Computed values

Task: estimate the r2SCAN result for a neutral barium vacancy defect (Vac_Ba) in sanbornite (BaSi2O5) (Ba-rich conditions).
Answer: unrelaxed defect formation energy 12.54 eV and net magnetic moment change Δμ 2 μ_B

Q: What does r2SCAN give for a neutral antimony vacancy defect (Vac_Sb) in SrRu4Sb12 [Im-3, No. 204] (Sb-rich conditions)?
A: The unrelaxed defect formation energy is 2.90 eV and the net magnetic moment change Δμ is 0.0 μ_B.